crystal  symmetry  method  remark  result
K2Na2HgP2  R-3m  r²SCAN+rVV10  -  cell volume (hexagonal axes) 641.1 Å³; number of formula units Z 3
Ni2AgCu5  C2/m  EAM (force field)  -  cell volume V 199.8 Å³; number of formula units Z 2; volume per atom 12.49 Å³
MgScCu2  Fm-3m  OFR2  -  unit cell volume (16 atoms) 250.8 Å³
VCr2InB4  Pmmm  r²SCAN  -  volume of the unit cell 76.71 Å³; number of formula units Z 1
Li3Zn14Ni13Si2O32  C2/m  r²SCAN+U  -  unit cell volume 1187 Å³; number of atoms in the cell 128
NdMnSb2  P4/nmm  r²SCAN  -  unit cell volume 205.3 Å³; number of formula units Z 2; volume per atom 25.66 Å³
Sr4Mn4Sn3Ge  I4mm  r²SCAN  not the ground state; doubtful  conventional cell volume (24 atoms) 665.0 Å³; volume per atom 27.71 Å³
Ba3Mo4Rh2P6  I4/mmm  PBE  -  unit cell volume 620.7 Å³; number of atoms in the cell 30
Li2ScTiB6  P3m1  r²SCAN  -  conventional cell volume 205.0 Å³; number of formula units Z 2
Au5As  R32  PET-OMAD-S (machine-learned potential)  -  unit-cell volume (hexagonal axes) 310.3 Å³; number of atoms in the cell 18; volume per atom 17.24 Å³
Mn4Co5Pd  P4/mmm  PET-OMat-S (machine-learned potential)  -  volume of the conventional unit cell (Z = 1) 118.7 Å³
Li2NiGa  F-43m  PBEsol  -  unit cell volume (16 atoms) 195.0 Å³